First-principles data

compound	symmetry	case	method	result	experiment
BaCaLa$_{2}$Rh	P4/mmm, tetragonal	-	GGA-PBEsol	wavenumber of the lowest-lying optical phonon at the Brillouin zone centre (negative if imaginary) 33.82 1/cm	-
LuAlWO$_{6}$	P312, trigonal	cell parameters taken from LaAlWO$_{6}$	GGA-PBEsol	wavenumber of the lowest-lying optical phonon at the Brillouin zone centre (negative if imaginary) -27.37 1/cm; average ε$_{∞}$ 4.557; n$_{∞}$ (orientational average) 2.135; extraordinary minus ordinary refractive index -0.082	-
epsilon-Au$_{3}$In	-	-	MACE-MPA-0 (machine-learned potential)	wavenumber of the lowest-lying optical phonon at the Brillouin zone centre (negative if imaginary) 32.94 1/cm	-
N	P$\bar{1}$, triclinic	-	HSE06+D3	wavenumber of the lowest-lying optical phonon at the Brillouin zone centre (negative if imaginary) 57.93 1/cm	-
Mg$_{3}$CdS$_{3}$Se	Cm, monoclinic	-	r²SCAN	wavenumber of the lowest-lying optical phonon at the Brillouin zone centre (negative if imaginary) 58.87 1/cm	-
Na$_{4}$AuBr$_{2}$Cl	P2/m, monoclinic	-	GGA-PBEsol	wavenumber of the lowest-lying optical phonon at the Brillouin zone centre (negative if imaginary) 39.65 1/cm; average ε$_{∞}$ 3.561; n$_{∞}$ (orientational average) 1.887	-
MgTi2Rh	P4mm	at 6 GPa	GGA-PBEsol	wavenumber of the lowest-lying optical phonon at the Brillouin zone centre (negative if imaginary) 170.8 1/cm	-
CdGeP$_{2}$	P$\bar{4}$m2, tetragonal	-	r²SCAN	wavenumber of the lowest-lying optical phonon at the Brillouin zone centre (negative if imaginary) 66.75 1/cm; lattice thermal conductivity (κ$_{xx}$ + κ$_{yy}$ + κ$_{zz}$)/3 at room temperature 19.77 W m⁻¹ K⁻¹; κ$_{L}$ (⊥ c, 300 K) 22.29 W m⁻¹ K⁻¹; lattice thermal conductivity κ$_{L}$ along c at room temperature 14.72 W m⁻¹ K⁻¹; isotopically pure lattice thermal conductivity κ$_{pure}$ at room temperature, averaged over x, y and z 21.47 W m⁻¹ K⁻¹	CdGeP2 (I-42d): thermal conductivity = 11 W/(m K) (298 K); CdGeP2 (chalcopyrite, I-42d): thermal conductivity = 11 W/(m K) (300 K)
half-Heusler ZrPdGe	F$\bar{4}$3m, cubic	-	SevenNet-0+D3(BJ) (machine-learned potential)	wavenumber of the lowest-lying optical phonon at the Brillouin zone centre (negative if imaginary) 168.7 1/cm	-
Sr2HfO3F2	P4/nmm	-	GGA-PBEsol	wavenumber of the lowest-lying optical phonon at the Brillouin zone centre (negative if imaginary) -25.14 1/cm; average ε$_{∞}$ 3.260; n$_{∞}$ (orientational average) 1.806; extraordinary minus ordinary refractive index -0.066	-
CdHgZnTe$_{3}$	Imm2, orthorhombic	-	PET-OMAD-S (machine-learned potential)	wavenumber of the lowest-lying optical phonon at the Brillouin zone centre (negative if imaginary) 25.16 1/cm; lattice thermal conductivity (κ$_{xx}$ + κ$_{yy}$ + κ$_{zz}$)/3 at room temperature 1.413 W m⁻¹ K⁻¹; isotopically pure lattice thermal conductivity κ$_{pure}$ at room temperature, averaged over x, y and z 1.425 W m⁻¹ K⁻¹	-
V$_{6}$AgNi	Pm$\bar{3}$, cubic	-	GGA-PBEsol	wavenumber of the lowest-lying optical phonon at the Brillouin zone centre (negative if imaginary) 121.7 1/cm	-
ScCu$_{2}$GaO$_{4}$	P$\bar{3}$m1, trigonal	+2.25% equibiaxial strain in (0001)	GGA-PBEsol	wavenumber of the lowest-lying optical phonon at the Brillouin zone centre (negative if imaginary) 49.24 1/cm; lattice thermal conductivity (κ$_{xx}$ + κ$_{yy}$ + κ$_{zz}$)/3 at room temperature 11.01 W m⁻¹ K⁻¹; κ$_{L}$ (⊥ c, 300 K) 8.982 W m⁻¹ K⁻¹; lattice thermal conductivity κ$_{L}$ along c at room temperature 15.06 W m⁻¹ K⁻¹; isotopically pure lattice thermal conductivity κ$_{pure}$ at room temperature, averaged over x, y and z 11.15 W m⁻¹ K⁻¹	-
In4NSbPAs	Cm	+1.5% uniaxial strain along [010]	r²SCAN	wavenumber of the lowest-lying optical phonon at the Brillouin zone centre (negative if imaginary) 41.63 1/cm	-
La2Ag2O5	C2/m	-	GGA-PBEsol	wavenumber of the lowest-lying optical phonon at the Brillouin zone centre (negative if imaginary) 68.74 1/cm	-
ScAuAg$_{2}$	I4/mmm, tetragonal	-	GGA-PBEsol	wavenumber of the lowest-lying optical phonon at the Brillouin zone centre (negative if imaginary) 98.78 1/cm; ρ$_{ab}$ (phonon-limited, 300 K) 10.49 μΩ-cm; c-axis resistivity due to electron-phonon scattering at room temperature 25.23 μΩ-cm; λ$_{ep}$ 0.199; electron MFP at room temperature 13.32 nm	-